DFT-HSE06 gives Mo2Ge [P4/nmm] a unit cell volume of 92.32 Å³, a number of formula units Z of 2 and a volume per atom of 15.39 Å³.
MS1 predicts that Mo3HfCN3 [P4mm, No. 99] has a unit-cell volume (Z = 1) of 84.95 Å³.
r2SCAN+U+rVV10 predicts that CaCuF4 [I4/mcm, No. 140] has a conventional cell volume (24 atoms) of 294.5 Å³ and a volume per atom of 12.27 Å³.
r2SCANh gives Cd2Zn2PS2Br [P21, No. 4] a volume of the conventional unit cell (Z = 2) of 386.1 Å³.
PET-MAD-S 1.6 (machine-learned potential) predicts that aluminum nitride [R3m, No. 160] has a conventional cell volume (hexagonal axes) of 312.8 Å³, a number of formula units Z of 15 and a volume per atom of 10.43 Å³.
DFT-r2SCAN gives lithium fluoride [R3m, No. 160] a unit cell volume (hexagonal axes, Z = 27) of 504.4 Å³.
DFT-PBE predicts that Zr9V4Co [P63/mmc] has a unit cell volume of 545.4 Å³ and a number of formula units Z of 2.
DFT-r2SCAN gives SnBiAsTe [R3m] a cell volume (hexagonal axes, Z = 3) of 366.5 Å³.
DFT (LDA) predicts that wurtzite cadmium selenide has a volume of the conventional unit cell (Z = 2) of 108.9 Å³.
DFT-r2SCAN gives Ti4GaIn [P-6m2, No. 187] a volume of the conventional unit cell of 103.2 Å³ and a number of formula units Z of 1.
rVV10 predicts that LaScH2ClI3 [P3m1, No. 156] has a cell volume (16 atoms) of 405.7 Å³.
SevenNet-l3i5 (machine-learned potential) predicts that LaBO3 [Pnma] has a unit cell volume of 252.6 Å³, a number of formula units Z of 4 and a volume per atom of 12.63 Å³.
DFT-r2SCAN predicts that magnesium fluoride [Pa-3, No. 205] has a unit cell volume of 120.2 Å³, a number of atoms in the cell of 12 and a volume per atom of 10.02 Å³.
HSEsol gives UMoN4 [P4/mmm, No. 123] a cell volume of 62.87 Å³ and a number of formula units Z of 1.
r2SCAN+U gives Fe7(P6TeO24)(PO4)6 [P1, No. 1] a volume of the conventional unit cell (Z = 1) of 850.7 Å³ and a volume per atom of 12.51 Å³.
DFT-r2SCAN gives Cd2LaZn3 [P6/mmm, No. 191] a cell volume (6 atoms) of 123.0 Å³ and a volume per atom of 20.49 Å³.